monoclinic Mg2AgGaTe3Se (Cm, No. 8); DFT-HSE06; cell volume V 488.5 Å³; number of formula units Z 2; volume per atom 30.53 Å³
PtNi3Si4 (P4/mmm); DFT-PBEsol; cell volume V (8 atoms) 94.45 Å³
rock-salt PbS (Fm-3m); DFT (LDA); cell volume V (Z = 4) 199.2 Å³
NaGeSbO5 (C2/c); DFT-r2SCAN; cell volume V (Z = 4) 395.8 Å³
LaIrInSnGe (P4/nmm); DFT-r2SCAN; cell volume V 234.6 Å³; number of formula units Z 2
orthorhombic WZrTi2Si8 (Amm2, No. 38); PET-MAD-S 1.6 (machine-learned potential); cell volume V 350.2 Å³; number of atoms in the cell 24
K2AgPaSe4 (P2/m); r2SCAN+rVV10; cell volume V (Z = 1) 223.2 Å³
trigonal Co6H (P-31m, No. 162); DFT-r2SCAN; cell volume V 65.87 Å³; number of formula units Z 1; volume per atom 9.410 Å³